- Ta2W3Nb2 (space group R-3m, no. 166): HSE06 formation energy -0.04 eV/atom
- PbHg4Te5 (space group Imm2, no. 44): LDA (remark: doubtful: it includes the strain energy of another functional's geometry) formation energy -0.10 eV/atom
- Cu6Se (space group R-3m, no. 166): PBEsol formation energy 0.10 eV/atom
- Mn3Al5 (space group I4/mmm, no. 139): r²SCAN formation energy -0.28 eV/atom
- GaAlSeS, sheet: r2SCAN-L (remark: doubtful: it includes the strain energy of another functional's geometry) formation energy -0.82 eV/atom
- Fe5O8 (space group Pmna, no. 53): r2SCAN+U formation energy -1.56 eV/atom
- Mg2OsRuO8 (space group P2, no. 3): r²SCAN formation energy -1.69 eV/atom
- Rb3Ce2PaS6 (space group C2/m, no. 12): r2SCAN+rVV10 formation energy -1.98 eV/atom
- Cd5S2Se3 (space group I-4m2, no. 119): r²SCAN formation energy -0.78 eV/atom
- Hf3S (space group R-3c, no. 167): r²SCAN formation energy -0.70 eV/atom
- CrP2O7 (space group P21/c): r2SCAN+U formation energy -2.29 eV/atom
- sillenite Bi12GeO20: HSE06, corrected for spin-orbit coupling formation energy -1.03 eV/atom
- AlGe2N3 (space group Pmn21): r²SCAN formation energy -0.51 eV/atom
- Ru2AlSb (space group Fm-3m, no. 225): r²SCAN formation energy -0.36 eV/atom
- CaNi4As2 (space group P42/mnm, no. 136): r²SCAN formation energy -0.53 eV/atom
- C5H10ClNO (space group P212121): r2SCAN+rVV10 formation energy -0.34 eV/atom